Task: estimate the LDA result for Ag2RhZr (I4/mmm, tetragonal).
Answer: cell volume V (Z = 2) 128.9 Å³

Task: estimate the r2SCAN result for BaMgSi3 (I-4m2, tetragonal).
Answer: cell volume V (Z = 2) 224.8 Å³ and volume per atom 22.48 Å³

Task: estimate the PBEsol result for GaPdZn2Zr8 (P422, tetragonal).
Answer: cell volume V 233.8 Å³ and number of formula units Z 1

Task: estimate the PET-OMat-S (machine-learned potential) result for Ge3Hf4Si (Pm, monoclinic).
Answer: cell volume V 145.5 Å³, number of formula units Z 1 and volume per atom 18.18 Å³

Task: estimate the r2SCAN result for Al7CaCu2La2 (R-3m, rhombohedral).
Answer: cell volume V (hexagonal axes) 710.6 Å³, number of formula units Z 3 and volume per atom 19.74 Å³

Q: What does PBEsol give for TbNi2B5C (Amm2)?
A: The cell volume V is 157.9 Å³, the number of formula units Z is 2 and the volume per atom is 8.770 Å³.

Task: estimate the PBE result for AuNb6Rh (Pm-3, cubic).
Answer: cell volume V 140.6 Å³, number of formula units Z 1 and volume per atom 17.58 Å³

Q: What does r2SCAN give for AlGaTe2 (P4/mmm, tetragonal)?
A: The cell volume V is 99.91 Å³, the number of formula units Z is 1 and the volume per atom is 24.98 Å³.

Q: What does r2SCAN give for Bi4Ca2Pd3 (I4/mmm, tetragonal)?
A: The cell volume V (36 atoms) is 918.0 Å³.

Q: What does PBEsol give for MoPtSi3Ti (Amm2, orthorhombic)?
A: The cell volume V is 171.4 Å³ and the number of formula units Z is 2.

Q: What does r2SCAN give for BCsNa2O3 (Pmmn, orthorhombic)?
A: The cell volume V (14 atoms) is 201.2 Å³.

Q: What does r2SCAN give for AgGaInNaTe4 (I-4, tetragonal)?
A: The cell volume V is 544.6 Å³ and the number of atoms in the cell is 16.

Q: What does r2SCAN give for HgMoO5Pb (P-1, triclinic)?
A: The cell volume V (16 atoms) is 270.2 Å³.

Task: estimate the r2SCAN result for ZnBeTe2 (Pmc21).
Answer: cell volume V (Z = 2) 204.0 Å³

Task: estimate the PET-OMat-S (machine-learned potential) result for chalcopyrite magnesium silicon arsenide.
Answer: cell volume V 385.8 Å³, number of atoms in the cell 16 and volume per atom 24.11 Å³

Q: What does r2SCAN give for Cu3Pd5 (P4/mmm, tetragonal)?
A: The cell volume V (Z = 1) is 109.5 Å³.

Task: estimate the LDA result for MgN4Sc2Si (I-42m, tetragonal).
Answer: cell volume V 196.1 Å³ and number of formula units Z 2

Task: estimate the PBEsol result for NiSi4Ti (C2/m, monoclinic).
Answer: cell volume V 173.3 Å³, number of formula units Z 2 and volume per atom 14.44 Å³

Q: What does r2SCAN give for FeHfMg4 (F-43m, cubic) (remark: not the ground state)?
A: The cell volume V is 479.9 Å³, the number of atoms in the cell is 24 and the volume per atom is 20.00 Å³.

Task: estimate the r2SCAN+rVV10 result for Cd3ClI2Sb (Pm, monoclinic).
Answer: cell volume V (Z = 1) 249.8 Å³ and volume per atom 35.68 Å³

Q: What does HSEsol give for Ag5MgBeAl5Te12 (P1)?
A: The cell volume V (Z = 1) is 702.5 Å³.

Q: What does r2SCAN give for GePtTi (P4/nmm, tetragonal)?
A: The cell volume V (Z = 2) is 111.1 Å³.

Task: estimate the MACE-MPA-0 (machine-learned potential) result for PdIr3SiGe3 (Pm).
Answer: cell volume V 125.6 Å³ and number of atoms in the cell 8

Task: estimate the r2SCAN result for Fe3NiPt2 (C2/m, monoclinic).
Answer: cell volume V (12 atoms) 158.2 Å³

Q: What does PBEsol give for RbAlO2 (Fd-3m)?
A: The cell volume V is 520.5 Å³ and the number of formula units Z is 8.

Task: estimate the r2SCAN result for BaCaF6Sr (Imm2, orthorhombic).
Answer: cell volume V (Z = 2) 295.0 Å³ and volume per atom 16.39 Å³

Task: estimate the PBEsol+D3(BJ) result for CuF6Rb (R-3, rhombohedral).
Answer: cell volume V (hexagonal axes) 334.1 Å³ and number of formula units Z 3

Q: What does PET-OMat-S (machine-learned potential) give for CoCuNi (Imm2, orthorhombic)?
A: The cell volume V (6 atoms) is 66.77 Å³.

Task: estimate the PET-OMat-S+D3(BJ) (machine-learned potential) result for GeS4Sc2 (R-3m, rhombohedral).
Answer: cell volume V (hexagonal axes) 465.4 Å³ and number of atoms in the cell 21

Task: estimate the PBEsol result for Cs2CuCl3Br (I4mm).
Answer: cell volume V (14 atoms) 419.8 Å³ and volume per atom 29.99 Å³

Task: estimate the PET-OMat-S (machine-learned potential) result for RbKCa2P2 (P4mm).
Answer: cell volume V 195.7 Å³, number of atoms in the cell 6 and volume per atom 32.61 Å³

Task: estimate the SevenNet-0 (machine-learned potential) result for BiSn3 (I-42d, tetragonal).
Answer: cell volume V 483.7 Å³ and number of atoms in the cell 16